DFT results

formula & symmetry & case & functional & κ_L along the c axis at room temperature from the phonon BTE with PBEsol [W/m-K] \\
\hline
delafossite CuScO2 & R-3m & temperature: 300 & DFT (PBEsol) & 15.06 \\